Simulation summary

Task: estimate the PET-OMAD-S (machine-learned potential) result for tetragonal LuNbS₄ [I4₁/a, no. 88].
Answer: unit cell volume (Z = 4) 505.8 Å³

Task: estimate the DFT-PBEsol result for rhombohedral LaScO₃ [R3c, no. 161].
Answer: unit cell volume (hexagonal axes) 395.8 Å³ and number of atoms in the cell 30

Q: What does rMS-RPBEl give for tetragonal W [I4/mmm, no. 139]?
A: The unit cell volume is 32.30 Å³, the number of atoms in the cell is 2 and the volume per atom is 16.15 Å³.

Task: estimate the PET-OMAD-S (machine-learned potential) result for tetragonal HfAgF₆ [I4/mmm, no. 139].
Answer: unit cell volume 294.7 Å³, number of atoms in the cell 16 and volume per atom 18.42 Å³

Task: estimate the DFT-r2SCAN result for Cs2Ag2PbF6 [C2/m].
Answer: unit cell volume (Z = 2) 467.5 Å³

Q: What does DFT-r2SCAN give for orthorhombic Pt₄AlSnGe₂ [Cmc2₁, no. 36]?
A: The unit cell volume is 543.4 Å³, the number of formula units Z is 4 and the volume per atom is 16.98 Å³.

Task: estimate the EAM (force field) result for tetragonal Pd [I4/mmm, no. 139] (remark: doubtful: it relaxed to a cell whose proportions differ from the given one's by over 8%).
Answer: unit cell volume (2 atoms) 29.41 Å³

Q: What does DFT-PBE give for cubic Ba₂ZrSnO₆ [Fm3̄m, no. 225]?
A: The unit cell volume is 592.0 Å³ and the number of formula units Z is 4.

Q: What does r²SCAN+rVV10 give for TlCa2Cl5 [Cmcm]?
A: The unit cell volume (32 atoms) is 913.3 Å³.

Q: What does DFT-r2SCAN give for ellisite (Tl3AsS3) [R3m]?
A: The unit cell volume (hexagonal axes) is 581.1 Å³, the number of formula units Z is 3 and the volume per atom is 27.67 Å³.

Q: What does DFT-PBE give for cubic NaLaHf₂O₆ [Fm3̄m, no. 225]?
A: The unit cell volume is 554.7 Å³, the number of atoms in the cell is 40 and the volume per atom is 13.87 Å³.

Task: estimate the r²SCAN+rVV10 result for rhombohedral GeTe [R3̄m, no. 166].
Answer: unit cell volume (hexagonal axes, Z = 6) 341.8 Å³